{"compound": "ZrTa3C4", "space_group": "Cmmm", "method": "MACE-MPA-0 (machine-learned potential)", "cell volume V (Z = 2) [Å³]": 185.2}
{"compound": "Ta3Nb2Bi", "space_group": "Cmmm", "method": "SevenNet-l3i5 (machine-learned potential)", "remark": "doubtful: it relaxed to a cell whose proportions differ from the given one's by over 8%", "cell volume V [Å³]": 231.0, "number of atoms in the cell": 12}
{"compound": "Sc2Cu2P3", "space_group": "R-3m", "method": "r²SCAN", "cell volume V (hexagonal axes, Z = 3) [Å³]": 343.8}
{"compound": "α-NO2", "method": "HSE06+D3(BJ)", "cell volume V [Å³]": 472.9, "number of atoms in the cell": 36, "volume per atom [Å³]": 13.14}
{"compound": "BaMgSi", "space_group": "P4/nmm", "method": "r2SCAN+rVV10", "cell volume V [Å³]": 167.9, "number of formula units Z": 2}
{"compound": "Ba2YO3F", "space_group": "P4/nmm", "method": "r²SCAN", "cell volume V [Å³]": 260.5, "number of atoms in the cell": 14, "volume per atom [Å³]": 18.61}
{"compound": "GaP", "method": "LAK", "cell volume V [Å³]": 167.6, "number of atoms in the cell": 8}
{"compound": "gaspéite (NiCO3)", "method": "MS2", "cell volume V (hexagonal axes) [Å³]": 267.6, "number of atoms in the cell": 30}